First-principles data

## TaNb3 (space group Cmcm), on the lattice of TaW3
PBEsol results
λ: 1.041
electronic mean free path at T = 300 K: 3.308 nm